First-principles data

Compound  Space group  Functional  Volume of the conventional unit cell (16 atoms) [Å³]  Volume per atom [Å³]
Heusler Mn2VGa  Fm-3m  optB86b-vdW  192.2  12.01